[DFT-PBEsol] Si4GeSn3 (P2), -1.2% uniaxial strain along [001]: lowest optical phonon at the zone centre (negative if imaginary) = 46.46 cm⁻¹